Computed values

[r2SCAN+rVV10] BaLi4P2 in R-3m, rhombohedral: volume = 19.1 Å³/atom